## monoclinic gadolinium zirconate (C2/m), at T = 600 K
r2SCAN meta-GGA results
intragrain lattice thermal conductivity along a for a grain size of 100 nm: 2.5 W/(m K)
intragrain lattice thermal conductivity along b for a grain size of 100 nm: 2.0 W/(m K)
intragrain lattice thermal conductivity along c for a grain size of 100 nm: 2.0 W/(m K)

## IrSi3As2 (P1), at 600 K
r2SCAN meta-GGA results
intragrain lattice thermal conductivity along a for a grain size of 100 nm: 4.5 W/(m K)
intragrain lattice thermal conductivity along b for a grain size of 100 nm: 5.3 W/(m K)
intragrain lattice thermal conductivity along c for a grain size of 100 nm: 3.9 W/(m K)

## monoclinic Mo(PO4)F (C2/m), at T = 600 K
r²SCAN+U results
intragrain lattice thermal conductivity along a for a grain size of 100 nm: 1.9 W/(m K)
intragrain lattice thermal conductivity along b for a grain size of 100 nm: 3.2 W/(m K)
intragrain lattice thermal conductivity along c for a grain size of 100 nm: 1.8 W/(m K)

## perovskite sodium zinc fluoride, at T = 300 K
r2SCAN meta-GGA results
intragrain lattice thermal conductivity along a for a grain size of 100 nm: 2.0 W/(m K)
intragrain lattice thermal conductivity along b for a grain size of 100 nm: 2.2 W/(m K)
intragrain lattice thermal conductivity along c for a grain size of 100 nm: 2.1 W/(m K)

## NiGaO3 (P-1), at 600 K
r²SCAN+U results
intragrain lattice thermal conductivity along a for a grain size of 100 nm: 5.0 W/(m K)
intragrain lattice thermal conductivity along b for a grain size of 100 nm: 4.8 W/(m K)
intragrain lattice thermal conductivity along c for a grain size of 100 nm: 5.1 W/(m K)

## rhombohedral InHf3F15 (R-3c), at T = 600 K
r2SCAN meta-GGA results
intragrain lattice thermal conductivity along a for a grain size of 100 nm: 1.6 W/(m K)
intragrain lattice thermal conductivity along b for a grain size of 100 nm: 1.6 W/(m K)
intragrain lattice thermal conductivity along c for a grain size of 100 nm: 1.9 W/(m K)

## trigonal BaMnIrO6 (P312), at T = 300 K
r²SCAN+U results
intragrain lattice thermal conductivity along a for a grain size of 100 nm: 4.9 W/(m K)
intragrain lattice thermal conductivity along b for a grain size of 100 nm: 4.9 W/(m K)
intragrain lattice thermal conductivity along c for a grain size of 100 nm: 2.5 W/(m K)

## MgCoF4 (I41md), at 300 K
r²SCAN+U results
intragrain lattice thermal conductivity along a for a grain size of 100 nm: 7.0 W/(m K)
intragrain lattice thermal conductivity along b for a grain size of 100 nm: 7.0 W/(m K)
intragrain lattice thermal conductivity along c for a grain size of 100 nm: 9.4 W/(m K)

## monoclinic AgSc(SeO4)2 (C2/m), at T = 300 K
r2SCAN meta-GGA results
intragrain lattice thermal conductivity along a for a grain size of 100 nm: 1.1 W/(m K)

## double perovskite Ca2FeOsO6 (P21/c), at 600 K
r²SCAN+U results
intragrain lattice thermal conductivity along a for a grain size of 100 nm: 2.5 W/(m K)
intragrain lattice thermal conductivity along b for a grain size of 100 nm: 2.5 W/(m K)
intragrain lattice thermal conductivity along c for a grain size of 100 nm: 2.6 W/(m K)

## trigonal BaTiIrO6 (P312), at T = 300 K
r2SCAN meta-GGA results
intragrain lattice thermal conductivity along a for a grain size of 100 nm: 3.1 W/(m K)
intragrain lattice thermal conductivity along b for a grain size of 100 nm: 3.1 W/(m K)
intragrain lattice thermal conductivity along c for a grain size of 100 nm: 1.6 W/(m K)

## K2SnAs2S6 (P-3), at 300 K
r²SCAN+rVV10 results
intragrain lattice thermal conductivity along a for a grain size of 100 nm: 1.6 W/(m K)
intragrain lattice thermal conductivity along b for a grain size of 100 nm: 1.6 W/(m K)
intragrain lattice thermal conductivity along c for a grain size of 100 nm: 0.66 W/(m K)

## Li2Nb2SeS3 (P3m1), at 600 K
r2SCAN meta-GGA results
intragrain lattice thermal conductivity along a for a grain size of 100 nm: 5.3 W/(m K)
intragrain lattice thermal conductivity along b for a grain size of 100 nm: 5.3 W/(m K)
intragrain lattice thermal conductivity along c for a grain size of 100 nm: 0.60 W/(m K)

## monoclinic MgCoP4O12 (C2/c), at T = 600 K
r²SCAN+U results
intragrain lattice thermal conductivity along a for a grain size of 100 nm: 1.3 W/(m K)
intragrain lattice thermal conductivity along c for a grain size of 100 nm: 1.3 W/(m K)

## nalipoite (NaLi2PO4), at T = 600 K
r2SCAN meta-GGA results
intragrain lattice thermal conductivity along a for a grain size of 100 nm: 1.6 W/(m K)
intragrain lattice thermal conductivity along b for a grain size of 100 nm: 3.0 W/(m K)
intragrain lattice thermal conductivity along c for a grain size of 100 nm: 1.9 W/(m K)

## Sr3Te2S (P-3m1), at 600 K
r²SCAN+rVV10 results
intragrain lattice thermal conductivity along a for a grain size of 100 nm: 1.5 W/(m K)
intragrain lattice thermal conductivity along b for a grain size of 100 nm: 1.5 W/(m K)
intragrain lattice thermal conductivity along c for a grain size of 100 nm: 1.7 W/(m K)

## rhombohedral molybdenum dioxide (R3m), at T = 600 K
r²SCAN+U+rVV10 results
intragrain lattice thermal conductivity along a for a grain size of 100 nm: 47 W/(m K)
intragrain lattice thermal conductivity along b for a grain size of 100 nm: 47 W/(m K)
intragrain lattice thermal conductivity along c for a grain size of 100 nm: 1.2 W/(m K)

## monoclinic YIn2AlS6 (C2/c), at T = 600 K
r²SCAN+rVV10 results
intragrain lattice thermal conductivity along a for a grain size of 100 nm: 0.74 W/(m K)
intragrain lattice thermal conductivity along b for a grain size of 100 nm: 0.66 W/(m K)
intragrain lattice thermal conductivity along c for a grain size of 100 nm: 0.86 W/(m K)

## tetragonal CsNaSe (P4/nmm), at T = 300 K
r²SCAN+rVV10 results
intragrain lattice thermal conductivity along a for a grain size of 100 nm: 1.2 W/(m K)
intragrain lattice thermal conductivity along b for a grain size of 100 nm: 1.2 W/(m K)
intragrain lattice thermal conductivity along c for a grain size of 100 nm: 0.71 W/(m K)

## SrGeRuO5 (C2/c), at 600 K
r2SCAN meta-GGA results
intragrain lattice thermal conductivity along a for a grain size of 100 nm: 2.5 W/(m K)
intragrain lattice thermal conductivity along b for a grain size of 100 nm: 2.1 W/(m K)
intragrain lattice thermal conductivity along c for a grain size of 100 nm: 2.3 W/(m K)

## orthorhombic Mg2ZnBi2 (Ibam), at T = 300 K
r²SCAN+rVV10 results
remark: metallic, and in good metals electrons carry most of the heat; the lattice part leaves out scattering by electrons, so may be too high
intragrain lattice thermal conductivity along a for a grain size of 100 nm: 0.89 W/(m K)
intragrain lattice thermal conductivity along b for a grain size of 100 nm: 0.52 W/(m K)
intragrain lattice thermal conductivity along c for a grain size of 100 nm: 0.94 W/(m K)

## monoclinic KV5S8 (Cm), at T = 600 K
r2SCAN meta-GGA results
intragrain lattice thermal conductivity along a for a grain size of 100 nm: 1.1 W/(m K)
intragrain lattice thermal conductivity along b for a grain size of 100 nm: 2.6 W/(m K)
intragrain lattice thermal conductivity along c for a grain size of 100 nm: 0.97 W/(m K)

## trigonal ZnGeTeO6 (P312), at T = 300 K
r2SCAN meta-GGA results
intragrain lattice thermal conductivity along a for a grain size of 100 nm: 6.3 W/(m K)
intragrain lattice thermal conductivity along b for a grain size of 100 nm: 6.3 W/(m K)
intragrain lattice thermal conductivity along c for a grain size of 100 nm: 4.0 W/(m K)

## orthorhombic BaSrMgSbAs (Cmc21), at T = 600 K
r²SCAN+rVV10 results
intragrain lattice thermal conductivity along a for a grain size of 100 nm: 1.1 W/(m K)
intragrain lattice thermal conductivity along b for a grain size of 100 nm: 0.56 W/(m K)
intragrain lattice thermal conductivity along c for a grain size of 100 nm: 0.92 W/(m K)